NbVCr [Imma] by r2SCAN -> N(E<sub>F</sub>) 0.45 per eV per atom